Computed values

Co15Ni8B6 (cobalt nickel boride) (space group Fm-3m, no. 225)
functional: DFT-r2SCAN
total spin moment: 25.99 μB per formula unit

CsCo2F7 (cesium cobalt fluoride) (space group Cmmm, no. 65)
functional: DFT-r2SCAN
total spin moment: 0.00 μB per formula unit

Fe7Co12Si5 (iron cobalt silicide) (space group C2/m, no. 12)
functional: DFT-r2SCAN
total spin moment: 39.64 μB per formula unit

Cu5S4 (space group I-42m)
functional: DFT-r2SCAN
total spin moment: 0.00 μB per formula unit

KCaMoS3 (potassium calcium molybdenum sulfide) (space group C2/m, no. 12)
functional: DFT-r2SCAN
total spin moment: 0.00 μB per formula unit

zinc-blende CoO
functional: r2SCAN+U
total spin moment: 0.00 μB per formula unit

Ni8CAs (space group P4/mmm)
functional: DFT-PBE
remark: another spin order may be lower
total spin moment: 1.56 μB per formula unit

Mg2CdZn2S5 (magnesium cadmium zinc sulfide) (space group Cm, no. 8)
functional: r2SCAN+rVV10
total spin moment: 0.00 μB per formula unit